compound	space group	theory	C_V at 50 K [J/(mol K)]	C_V at 100 K [J/(mol K)]	C_V at 200 K [J/(mol K)]	C_V at 298 K [J/(mol K)]	C_V at 600 K [J/(mol K)]	C_V at 1000 K [J/(mol K)]
monoclinic Pt₆Si₅	P2₁/m	DFT-r2SCAN	80	154	223	248	267	272